Calculated properties

* Al3Zn3Sc2 in Pm: r²SCAN cell volume V (8 atoms) 132.9 Å³
* ScBN2 in P-3m1: PET-OMat-S (machine-learned potential) unit-cell volume 102.6 Å³, number of formula units Z 3
* Zr2ZnN in R-3m: optB88-vdW cell volume V (hexagonal axes) 194.1 Å³, number of formula units Z 3
* TiW2C2 in Immm: PET-OMAD-S (machine-learned potential) unit cell volume (Z = 2) 116.8 Å³
* NbBrCl in P3m1: HSE06+D3(BJ) (remark: doubtful: the cells may be in different spin or electronic states, so their differences needn't come from the stated change) conventional cell volume (Z = 1) 59.39 Å³
* AlNi2Li in Fm-3m: r²SCAN unit cell volume 178.2 Å³, number of formula units Z 4
* PbSnSe2 in P4/nmm: LDA unit cell volume (Z = 2) 211.1 Å³
* Sr2Pt3AgIn4 in P-4m2: r²SCAN volume of the conventional unit cell 238.4 Å³, number of formula units Z 1, volume per atom 23.84 Å³
* diantimony tetroxide (SbO2) in Pna2_1: MACE-MPA-0 (machine-learned potential) unit cell volume (24 atoms) 329.7 Å³
* FeMgF4 in Cmmm: r2SCAN+U unit cell volume (12 atoms) 139.0 Å³, volume per atom 11.58 Å³
* cobaltite (cobalt arsenic sulfide): GGA-PBEsol conventional cell volume (Z = 4) 166.4 Å³
* AlGaScN3 in I4mm: HSE cell volume 117.3 Å³, number of formula units Z 2